crystal  space group  functional  remark  result
Ag1 Cs2 F5  No. 123  DFT (r2SCAN)  -  magnetic moment per atom 0.11 μB/atom
BaO-doped ZrO2 glass (21 mol% BaO)  -  r2SCAN+rVV10  a learned potential made the glass  mass density 5.39 g/cm³